Simulation summary

When rhombohedral LiAlZr6I12 [R-3] is calculated with r2SCAN+rVV10, the magnetic moment is 0.00 μB per formula unit.

We ran r2SCAN+rVV10 on CoAg3Cu2 [C2/m] (remark: another spin order may be lower) and found that its magnetic moment is 1.94 μB per formula unit.

We ran r2SCAN+rVV10 on rhombohedral PbF3 [R-3] and found that its magnetic moment is 0.00 μB per formula unit.

We ran DFT-LDA on cubic BaRuO3 and found that its magnetic moment is 1.43 μB per formula unit.

When tetragonal La2Mn2O3S2 [I4/mmm] is calculated with r2SCAN meta-GGA, the magnetic moment is 0.00 μB per formula unit.

When tetragonal KCuCl2F [I4/mcm] is calculated with r2SCAN meta-GGA, the magnetic moment is 0.00 μB per formula unit.

We ran r2SCAN meta-GGA on orthorhombic Ni2AgCu3F12 [Cmmm] (remark: another spin order may be lower) and found that its magnetic moment is 2.92 μB per formula unit.

We ran r2SCAN meta-GGA on α-ThCl4 and found that its magnetic moment is 0.00 μB per formula unit.